Calculations on Ca2FePt3Ge4 (P-4m2) with r²SCAN (remark: metallic, and in good metals electrons carry most of the heat) yield a ratio of bulk modulus to shear modulus of 3.60, a longitudinal acoustic velocity of 4.09 km/s, a transverse sound velocity of 1.84 km/s, a mean acoustic wave velocity of 2.08 km/s, a characteristic Debye temperature Θ of 234 K and an amorphous limit of the lattice thermal conductivity of 0.62 W/m·K.
With r²SCAN, we obtain for the potassium beryllium tin fluoride K2BeSnF6 (P1, no. 1) a hole mass 22° off [11−1] of 2.2 m_e, a hole mass 19° off [111] of 5.9 m_e and a hole effective mass at 12° from the b axis of 10 m_e.
Calculations on SrAgSeF (P4/nmm) with r²SCAN yield a mean Ag Bader volume of 19.4 Å^3, a mean Sr Bader volume of 17.5 Å^3, a mean Se Bader volume of 29.7 Å^3 and a mean F Bader volume of 14.1 Å^3.
With optB86b-vdW, we obtain for the cobalt platinum nickel silicide CoPtNi2Si4 (Amm2, no. 38) (ordered Amm2 structure with 60% unlike-atom pairs) (remark: doubtful: it includes the strain energy of another functional's geometry) a formation energy per atom of -0.31 eV/atom.